rhombohedral Pt2Ge3Se5 (R-3m, #166) by PBEsol -> unit cell volume (hexagonal axes) 583.3 Å³, number of formula units Z 3
tetragonal TaNi2B2 (I4/mmm, #139) by r2SCAN -> unit cell volume 95.80 Å³, number of atoms in the cell 10, volume per atom 9.580 Å³
Li10Tl2S7 (Pmm2) by r2SCAN+rVV10 -> unit cell volume 338.8 Å³, number of atoms in the cell 19, volume per atom 17.83 Å³
V2Mn3Au (P63/mmc) by MACE-MPA-0 (machine-learned potential) -> unit cell volume (12 atoms) 160.1 Å³
hexagonal TiNbN2 (P-6m2, #187) by PBEsol -> unit cell volume 39.54 Å³, number of formula units Z 1
rhombohedral Cr3N2 (R-3c, #167) by PBEsol -> unit cell volume (hexagonal axes) 264.6 Å³, number of atoms in the cell 30
hexagonal RbSc(SeO3)2 (P63mc, #186) by HSE06 -> unit cell volume (20 atoms) 346.6 Å³
Sr4VO6 (R-3c) by PBE+U -> unit cell volume (hexagonal axes, 66 atoms) 995.3 Å³, volume per atom 15.08 Å³
Sc4Pt3Zn (R-3m) by r2SCAN -> unit cell volume (hexagonal axes) 428.9 Å³, number of formula units Z 3
cubic MoGe (P213, #198) by PBEsol -> unit cell volume 120.8 Å³, number of formula units Z 4, volume per atom 15.10 Å³
AgMgGaSe3 (C2221) by r2SCAN -> unit cell volume 607.2 Å³, number of formula units Z 4
A15 Cr3Si by rev-vdW-DF2 -> unit cell volume (8 atoms) 90.68 Å³
orthorhombic SnHg2Zn2S5 (Imm2, #44) by revTPSS -> unit cell volume (Z = 2) 470.1 Å³, volume per atom 23.51 Å³
Cs3K2Sr2Ta2O8F3 (C2/m) by r2SCAN -> unit cell volume 943.2 Å³, number of atoms in the cell 40, volume per atom 23.58 Å³
A15 V3Ge (Pm-3n) by PBEsol -> unit cell volume (Z = 2) 104.1 Å³, volume per atom 13.01 Å³
hexagonal MgCN2 (P63/mmc, #194) by r2SCAN+rVV10 -> unit cell volume 86.00 Å³, number of formula units Z 2
monoclinic Ho2O2(SO4) (C2/c, #15) by r2SCAN -> unit cell volume (Z = 4) 415.4 Å³
AgCoS2 (R3m) by r2SCAN -> unit cell volume (hexagonal axes, Z = 3) 196.4 Å³
wurtzite-stannite Cu2CdGeS4 (Pmn21) by r2SCAN+rVV10 -> unit cell volume 312.3 Å³, number of formula units Z 2
tetragonal AgCuAl2S4 (I-4, #82) by r2SCAN -> unit cell volume (16 atoms) 315.8 Å³
Sr2HfNbO6 (P4/mmm) by SevenNet-l3i5 (machine-learned potential) -> unit cell volume 139.9 Å³, number of formula units Z 1, volume per atom 13.99 Å³
tetragonal Mn2Fe3Ni2 (I4mm, #107) by PBEsol (remark: doubtful) -> unit cell volume 145.9 Å³, number of atoms in the cell 14, volume per atom 10.42 Å³
cubic perovskite BaTiO3 by PBE -> unit cell volume 65.31 Å³, number of atoms in the cell 5
SrLaNaSSe2 (Cmcm) by PET-OMat-S (machine-learned potential) -> unit cell volume 669.8 Å³, number of formula units Z 4
orthorhombic CsCuAuNbTe4 (Pna21, #33) by r2SCAN+rVV10 -> unit cell volume (Z = 4) 1047 Å³
orthorhombic Sn3Ge3Si4 (Imm2, #44) by PBE -> unit cell volume 515.7 Å³, number of formula units Z 2
triclinic Ag2ZnRuO4 (P-1, #2) by r2SCAN -> unit cell volume (16 atoms) 199.4 Å³
tetragonal Zr2CO (P4/mmm, #123) by HISS+SOC -> unit cell volume 49.01 Å³, number of atoms in the cell 4
monoclinic K2ThI5Br (Cm, #8) by PET-OMat-S+D3(BJ) (machine-learned potential) -> unit cell volume 830.4 Å³, number of atoms in the cell 18, volume per atom 46.13 Å³
monoclinic Zr3TiN5 (C2/m, #12) by r2SCAN -> unit cell volume (36 atoms) 418.7 Å³, volume per atom 11.63 Å³
cubic KSrRhH6 (F-43m, #216) by r2SCAN+rVV10 -> unit cell volume 453.6 Å³, number of atoms in the cell 36, volume per atom 12.60 Å³
tetragonal C20H8O6 (I41md, #109) by r2SCAN+rVV10 -> unit cell volume (136 atoms) 1421 Å³